Compound; Space group; Theory; Result
triclinic Ba₅Hf₂N₆; P1̄, triclinic; r²SCAN+SOC; "valence-band spin splitting 0.00 meV; k-linear spin-splitting coefficient of the valence band 0.00 eV Å; spin-orbit-induced spin splitting in the conduction band 0.00 meV; conduction band spin splitting parameter αc 0.00 eV Å"
monoclinic Ba₃Si₂Zn; P2₁/c, monoclinic; r²SCAN+SOC; "valence-band spin splitting 0.00 meV; k-linear spin-splitting coefficient of the valence band 0.00 eV Å; spin-orbit-induced spin splitting in the conduction band 0.00 meV; conduction band spin splitting parameter αc 0.00 eV Å"
triclinic C₁₀H₈N₂O; P1̄, triclinic; r²SCAN+SOC; "valence-band spin splitting 0.00 meV; k-linear spin-splitting coefficient of the valence band 0.00 eV Å; spin-orbit-induced spin splitting in the conduction band 0.00 meV; conduction band spin splitting parameter αc 0.00 eV Å"
monoclinic C₆H₁₆In₂N₂Se₅; C2/c, monoclinic; r²SCAN+SOC; "valence-band spin splitting 0.00 meV; k-linear spin-splitting coefficient of the valence band 0.00 eV Å; spin-orbit-induced spin splitting in the conduction band 0.00 meV; conduction band spin splitting parameter αc 0.00 eV Å"
alpha-ScO(OH); Pnma; r²SCAN+SOC; "valence-band spin splitting 0.00 meV; k-linear spin-splitting coefficient of the valence band 0.00 eV Å; spin-orbit-induced spin splitting in the conduction band 0.00 meV; conduction band spin splitting parameter αc 0.00 eV Å"
monoclinic AuNpO₈Sc₂; C2/m, monoclinic; r²SCAN+SOC; "valence-band spin splitting 0.00 meV; k-linear spin-splitting coefficient of the valence band 0.00 eV Å; spin-orbit-induced spin splitting in the conduction band 0.00 meV; conduction band spin splitting parameter αc 0.00 eV Å"
trigonal CaF₆GaLi; P3̄1c, trigonal; r²SCAN+SOC; "valence-band spin splitting 0.00 meV; k-linear spin-splitting coefficient of the valence band 0.00 eV Å; spin-orbit-induced spin splitting in the conduction band 0.00 meV; conduction band spin splitting parameter αc 0.00 eV Å"
C12H18Cd3N12O2S4; P-1; r²SCAN+SOC; "valence-band spin splitting 0.00 meV; k-linear spin-splitting coefficient of the valence band 0.00 eV Å; spin-orbit-induced spin splitting in the conduction band 0.00 meV; conduction band spin splitting parameter αc 0.00 eV Å"
BaSr2Ti2O7; I4/mmm; r²SCAN+SOC; "valence-band spin splitting 0.00 meV; k-linear spin-splitting coefficient of the valence band 0.00 eV Å; spin-orbit-induced spin splitting in the conduction band 0.00 meV; conduction band spin splitting parameter αc 0.00 eV Å"
rhombohedral F₆PdRa; R3̄m, rhombohedral; r²SCAN+SOC; "valence-band spin splitting 0.00 meV; k-linear spin-splitting coefficient of the valence band 0.00 eV Å; spin-orbit-induced spin splitting in the conduction band 0.00 meV; conduction band spin splitting parameter αc 0.00 eV Å"
C6H16Ag2Cl4N2; P21/c; r²SCAN+SOC; "valence-band spin splitting 0.00 meV; k-linear spin-splitting coefficient of the valence band 0.00 eV Å; spin-orbit-induced spin splitting in the conduction band 0.00 meV; conduction band spin splitting parameter αc 0.00 eV Å"
triclinic C₈H₉I₃O₂Te; P1̄, triclinic; r²SCAN+SOC; "valence-band spin splitting 0.00 meV; k-linear spin-splitting coefficient of the valence band 0.00 eV Å; spin-orbit-induced spin splitting in the conduction band 0.00 meV; conduction band spin splitting parameter αc 0.00 eV Å"
RbCeS2Cl; P21/m; r²SCAN+SOC; "valence-band spin splitting 0.00 meV; k-linear spin-splitting coefficient of the valence band 0.00 eV Å; spin-orbit-induced spin splitting in the conduction band 0.00 meV; conduction band spin splitting parameter αc 0.00 eV Å"
Ra2H2Po; I4/mmm; r²SCAN+SOC; "valence-band spin splitting 0.00 meV; k-linear spin-splitting coefficient of the valence band 0.00 eV Å; spin-orbit-induced spin splitting in the conduction band 0.00 meV; conduction band spin splitting parameter αc 0.00 eV Å"
triclinic LiO₆PU; P1̄, triclinic; r²SCAN+SOC; "valence-band spin splitting 0.00 meV; k-linear spin-splitting coefficient of the valence band 0.00 eV Å; spin-orbit-induced spin splitting in the conduction band 0.00 meV; conduction band spin splitting parameter αc 0.00 eV Å"
TlGaI4; P21/c; r²SCAN+SOC; "valence-band spin splitting 0.00 meV; k-linear spin-splitting coefficient of the valence band 0.00 eV Å; spin-orbit-induced spin splitting in the conduction band 0.00 meV; conduction band spin splitting parameter αc 0.00 eV Å"
triclinic C₂₂H₃₆N₄O₈; P1̄, triclinic; r²SCAN+SOC; "valence-band spin splitting 0.00 meV; k-linear spin-splitting coefficient of the valence band 0.00 eV Å; spin-orbit-induced spin splitting in the conduction band 0.00 meV; conduction band spin splitting parameter αc 0.00 eV Å"
C5H8O3S; P-1; r²SCAN+SOC; "valence-band spin splitting 0.00 meV; k-linear spin-splitting coefficient of the valence band 0.00 eV Å; spin-orbit-induced spin splitting in the conduction band 0.00 meV; conduction band spin splitting parameter αc 0.00 eV Å"
orthorhombic IO₄Rb₃; Imm2, orthorhombic; r²SCAN+SOC; "valence-band spin splitting 1 meV; k-linear spin-splitting coefficient of the valence band 0.06 eV Å; spin-orbit-induced spin splitting in the conduction band 8 meV; conduction band spin splitting parameter αc 0.13 eV Å"
rhombohedral CS₁₄; R3̄m, rhombohedral; r²SCAN+SOC; "valence-band spin splitting 0.00 meV; k-linear spin-splitting coefficient of the valence band 0.00 eV Å; spin-orbit-induced spin splitting in the conduction band 0.00 meV; conduction band spin splitting parameter αc 0.00 eV Å"
triclinic C₁₃H₂₁Cl₂Ir; P1̄, triclinic; r²SCAN+SOC; "valence-band spin splitting 0.00 meV; k-linear spin-splitting coefficient of the valence band 0.00 eV Å; spin-orbit-induced spin splitting in the conduction band 0.00 meV; conduction band spin splitting parameter αc 0.00 eV Å"
monoclinic AgCaSe₃Y; P2₁/m, monoclinic; r²SCAN+SOC; "valence-band spin splitting 0.00 meV; k-linear spin-splitting coefficient of the valence band 0.00 eV Å; spin-orbit-induced spin splitting in the conduction band 0.00 meV; conduction band spin splitting parameter αc 0.00 eV Å"
tetragonal Ga₂O₆Se; P4₂/mnm, tetragonal; r²SCAN+SOC; "valence-band spin splitting 0.00 meV; k-linear spin-splitting coefficient of the valence band 0.00 eV Å; spin-orbit-induced spin splitting in the conduction band 0.00 meV; conduction band spin splitting parameter αc 0.00 eV Å"
tetragonal Cd₂F₇K₂Tl; I4/mmm, tetragonal; r²SCAN+SOC; "valence-band spin splitting 0.00 meV; k-linear spin-splitting coefficient of the valence band 0.00 eV Å; spin-orbit-induced spin splitting in the conduction band 0.00 meV; conduction band spin splitting parameter αc 0.00 eV Å"
monoclinic AlBa₃N₃; P2₁/c, monoclinic; r²SCAN+SOC; "valence-band spin splitting 0.00 meV; k-linear spin-splitting coefficient of the valence band 0.00 eV Å; spin-orbit-induced spin splitting in the conduction band 0.00 meV; conduction band spin splitting parameter αc 0.00 eV Å"
ScRhO3; Cmcm; r²SCAN+SOC; "valence-band spin splitting 0.00 meV; k-linear spin-splitting coefficient of the valence band 0.00 eV Å; spin-orbit-induced spin splitting in the conduction band 0.00 meV; conduction band spin splitting parameter αc 0.00 eV Å"
tetragonal LaO₄RbTi; P4/nmm, tetragonal; r²SCAN+SOC; "valence-band spin splitting 0.00 meV; k-linear spin-splitting coefficient of the valence band 0.00 eV Å; spin-orbit-induced spin splitting in the conduction band 0.00 meV; conduction band spin splitting parameter αc 0.00 eV Å"
monoclinic AgKN₂O₆; C2/c, monoclinic; r²SCAN+SOC; "valence-band spin splitting 0.00 meV; k-linear spin-splitting coefficient of the valence band 0.00 eV Å; spin-orbit-induced spin splitting in the conduction band 0.00 meV; conduction band spin splitting parameter αc 0.00 eV Å"
trigonal Ca₁₀O₂₆P₆; P3̄, trigonal; r²SCAN+SOC; "valence-band spin splitting 0.00 meV; k-linear spin-splitting coefficient of the valence band 0.00 eV Å; spin-orbit-induced spin splitting in the conduction band 0.00 meV; conduction band spin splitting parameter αc 0.00 eV Å"
rhombohedral BaO₃Ti; -; r²SCAN+SOC; "valence-band spin splitting 1 meV; k-linear spin-splitting coefficient of the valence band 0.05 eV Å; spin-orbit-induced spin splitting in the conduction band 0.00 meV"
monoclinic IrPSe; P2₁/c, monoclinic; r²SCAN+SOC; "valence-band spin splitting 0.00 meV; k-linear spin-splitting coefficient of the valence band 0.00 eV Å; spin-orbit-induced spin splitting in the conduction band 0.00 meV; conduction band spin splitting parameter αc 0.00 eV Å"
tetragonal BaSe₃; P4̄2₁m, tetragonal; r²SCAN+SOC; "valence-band spin splitting 0.00 meV; spin-orbit-induced spin splitting in the conduction band 1 meV"